Computed values

1. Ru2B3 in P63/mmc: r2SCAN bulk modulus 317 GPa
2. Sr3LaMnCrO8 in Amm2: r2SCAN+U bulk modulus 147 GPa